{"formula": "C28H24Cd2N6O12", "sg": "P-1", "xc": "r2SCAN+rVV10", "conduction-band effective mass 19° off the ac-plane normal [m0]": 4.5, "electron effective mass at 6° from the a axis [m0]": 14}
{"formula": "MgB₂N₂", "sg": "No. 166", "xc": "r2SCAN", "atomic volume [Å³/atom]": 7.2}
{"formula": "ReSi in contact with ZnO(101̄0)", "xc": "r2SCAN", "interfacial energy [J/m²]": 1.94}
{"formula": "monoclinic HfO2", "sg": "P21/c", "case": "Ca on Hf's site next to Sn on Hf's site", "xc": "HSE06", "remark": "some electrons of Ca_Hf–Sn_Hf(-4) may be the host's own", "net spin moment at charge -4 [Bohr magnetons]": 0}
{"formula": "YRhF6", "sg": "R-3", "case": "at 300 K", "xc": "r2SCAN", "wavenumber below which modes carry 50% of the heat in a polycrystal with 100 nm grains [1/cm]": 50, "wavenumber below which modes carry 90% of the heat in a polycrystal with 100 nm grains [1/cm]": 220}
{"formula": "Zr2Mo3Ir", "sg": "P63/mmc", "xc": "PBEsol", "formation energy per atom [eV/atom]": -0.35}
{"formula": "C₁₀H₂₂N₄S₂", "sg": "No. 14", "xc": "r2SCAN+rVV10 shifted to the HSE06 gap", "RI (long-wavelength limit)": 1.68, "ε∞": 2.81, "real part of the complex refractive index at 589 nm": 1.70, "Δn(λ → ∞)": 0.173, "double refraction for 589 nm light": 0.193, "V-number": 35}
{"formula": "η-Ta₂N₃", "case": "holes", "xc": "r2SCAN + spin-orbit coupling", "remark": "The undoped crystal's own electrons and holes change the coefficient by 10 μV/K or more up to 10²¹ per cm³ at 300 K, up to 10²¹ at 600 K and up to 10²¹ at 900 K, and the second set's often at heavier doping and lower temperature too. Those values hang on the overlap, and on giving electrons and holes the same relaxation time. r2SCAN can close a real gap. HSE06 gives these bands no gap", "thermopower at 900 K for a doping level of 1e+18 cm⁻³ [μV/K]": 17, "thermopower at 900 K for a doping level of 1e+19 cm⁻³ [μV/K]": 17, "thermopower at 900 K for a doping level of 1e+20 cm⁻³ [μV/K]": 17, "thermopower at 900 K for a doping level of 1e+21 cm⁻³ [μV/K]": 15}
{"formula": "MnTiF₆", "sg": "No. 148", "case": "neutral Ti monovacancy, supercell size: 32 atoms", "xc": "PBEsol", "total spin moment per cell [Bohr magnetons]": 16, "highest spin moment of any atom [Bohr magnetons]": 4.008}
{"formula": "FeGeO", "sg": "Amm2", "xc": "r2SCAN", "per-atom electron population of the occupied Fe(3d) states": 6.3, "mean energy of the filled iron 3d states measured from the Fermi level [eV]": -4.16, "per-atom electron population of the occupied Ge(4s) states": 1.6, "mean energy of the filled germanium 4s states measured from the Fermi level [eV]": -8.12, "per-atom electron population of the occupied Ge(4p) states": 2.4, "mean energy of the filled germanium 4p states measured from the Fermi level [eV]": -4.15}
{"formula": "CaMgCd₄", "sg": "No. 12", "xc": "r2SCAN", "absorption cross section per unit volume of a small sphere in water from 400 to 700 nm [μm²/μm³]": 16, "absorption cross section per unit volume of a small sphere in water from 700 to 1350 nm [μm²/μm³]": 3.4}
{"formula": "Re2STe3", "sg": "P-1", "xc": "rVV10", "harmonic mean of the directional hole effective masses [m0]": 0.542, "modulus of rigidity (Hill average) [GPa]": 28.05, "VRH-averaged elastic modulus E [GPa]": 70.24, "ν (Hill average)": 0.252}
{"formula": "pyrite-type SiN₂", "xc": "r2SCAN", "remark": "without LO-TO splitting", "ω_max(Γ) [1/cm]": 1020}
{"formula": "MgNi₂O₄", "sg": "No. 88", "xc": "r2SCAN+U", "oxygen electric field gradient (Vzz) [×10²¹ V/m²]": -6.01, "oxygen electric field gradient (EFG) asymmetry parameter": 0.73, "magnitude of e²qQ/h at the O site [MHz]": 3.72, "maximum oxygen nuclear quadrupole resonance (NQR) frequency [MHz]": 1.03}
{"formula": "La3Ni2Cu4", "sg": "C2/m", "xc": "r2SCAN", "ε″ (interband, 3 eV)": 12, "ε″ (interband, 5 eV)": 4.2}
{"formula": "OsO₄", "sg": "No. 15", "xc": "r2SCAN + spin-orbit coupling", "r2SCAN band gap with spin-orbit coupling [eV]": 3.60}